First-principles data

Crystal	Space group	Functional	Remark	Net magnetic moment [μB/formula unit]
Ca2SiO4	Pna21	r²SCAN	-	0.00
Be3BrCl5	Pna21	HSE06+D3	-	0.00
CrCuSrF6	P-31c	r2SCAN+U	the magnetic order is undecided	3.00
PbMg17Zn18Se18S18	P3m1	HSEsol	-	0.00